Calculated properties

Crystal	Symmetry	System	Theory	Remark	Result
MgN2Zr	R-3m, no. 166	substitutional Er on the Zr site, under the most favorable growth conditions for the defect	r²SCAN with HSE06 band edges	-	defect formation energy at the valence band maximum (q = 0) 2.06 eV; defect formation energy at the valence band maximum (q = -1) 2.07 eV
MgAgAs-type AuScSn	-	substitutional Zr on the Sc site, under the most favorable growth conditions for the defect	r²SCAN with HSE06 band edges	-	defect formation energy at the valence band maximum (q = +1) -0.11 eV; defect formation energy at the valence band maximum (q = 0) 0.18 eV
N6Sc5Y	C2/m, no. 12	Sc self-interstitial, under the most favorable growth conditions for the defect	r²SCAN with HSE06 band edges	further charges may be stable	defect formation energy at the valence band maximum (q = +1) 4.38 eV; defect formation energy at the valence band maximum (q = 0) 5.34 eV
GaAlO3	Pna21	N on O's site, site 4a at 0.02 0.68 0.06, in the growth that favours it most	r²SCAN with HSE06 band edges	-	defect formation energy at the valence band maximum (q = +1) 1.63 eV; defect formation energy at the valence band maximum (q = 0) 2.98 eV; defect formation energy at the valence band maximum (q = -1) 5.06 eV
F2OPt	Pca21, no. 29	substitutional S on the F site, 4a site at x = 0.16, y = 0.73, z = 0.17, in equilibrium with the competing phases the host would decompose into	r²SCAN+rVV10 with HSE06 band edges	-	defect formation energy at the valence band maximum (q = 0) 3.20 eV
Ag2MgSSe3Si	Cm, no. 8	substitutional N on the S site, under the most favorable growth conditions for the defect	r²SCAN with HSE06 band edges	further charges may be stable	defect formation energy at the valence band maximum (q = +1) 3.25 eV; defect formation energy at the valence band maximum (q = 0) 2.97 eV; defect formation energy at the valence band maximum (q = -1) 3.15 eV
Sc2Se3	Fddd, no. 70	Sc vacancy, Wyckoff position 16g (0.12, 0.12, 0.38), chemical potential limit giving the lowest defect formation energy	r²SCAN with HSE06 band edges	further charges may be stable	defect formation energy at the valence band maximum (q = +1) 1.84 eV; defect formation energy at the valence band maximum (q = -1) 2.52 eV; defect formation energy at the valence band maximum (q = -3) 3.48 eV
ordered Mg0.5Zn0.5Te	I-42d, no. 122	Te self-interstitial, under the most favorable growth conditions for the defect	r²SCAN+rVV10 with HSE06 band edges	further charges may be stable	defect formation energy at the valence band maximum (q = +2) 1.29 eV; defect formation energy at the valence band maximum (q = +1) 1.64 eV; defect formation energy at the valence band maximum (q = 0) 1.88 eV; defect formation energy at the valence band maximum (q = -1) 4.35 eV; defect formation energy at the valence band maximum (q = -2) 6.97 eV
GeMgO6Te	P-31c, no. 163	substitutional Co on the Mg site, in equilibrium with the competing phases the host would decompose into	r²SCAN with HSE06 band edges	-	defect formation energy at the valence band maximum (q = -1) 5.65 eV
ordered Mg0.25Zn0.75Se	P-43m, no. 215	antisite Zn on the Mg sublattice, under the most favorable growth conditions for the defect	r²SCAN with HSE06 band edges	-	defect formation energy at the valence band maximum (q = +2) 0.70 eV; defect formation energy at the valence band maximum (q = 0) -0.07 eV
INTh	P4/nmm, no. 129	antisite I on the N sublattice, under the most favorable growth conditions for the defect	r²SCAN+rVV10 with HSE06 band edges	-	defect formation energy at the valence band maximum (q = +2) 0.66 eV; defect formation energy at the valence band maximum (q = +1) 3.62 eV
BaClO2Sb	Cmcm, no. 63	H interstitial, under the most favorable growth conditions for the defect	r²SCAN with HSE06 band edges	-	defect formation energy at the valence band maximum (q = +1) -0.32 eV; defect formation energy at the valence band maximum (q = 0) 2.77 eV; defect formation energy at the valence band maximum (q = -1) 4.61 eV
Ga2GeNa2O6	C2/m, no. 12	antisite Na on the Ga sublattice, under the most favorable growth conditions for the defect	r²SCAN with HSE06 band edges	further charges may be stable	defect formation energy at the valence band maximum (q = -1) 5.09 eV; defect formation energy at the valence band maximum (q = -2) 7.47 eV
La2O9SiTi2	C2/m, no. 12	substitutional Nd on the La site, 4i site, fractional coordinates 0.11, 0, 0.69, growth regime where this defect forms most readily	r²SCAN with HSE06 band edges	-	defect formation energy at the valence band maximum (q = 0) 0.05 eV
antifluorite GeMg2	Fm-3m, no. 225	Li interstitial, under the most favorable growth conditions for the defect	r²SCAN with HSE06 band edges	-	defect formation energy at the valence band maximum (q = +1) -0.10 eV; defect formation energy at the valence band maximum (q = 0) 0.41 eV
IrSSi	P21/c, no. 14	substitutional Se on the S site, under the most favorable growth conditions for the defect	r²SCAN with HSE06 band edges	-	defect formation energy at the valence band maximum (q = 0) 0.16 eV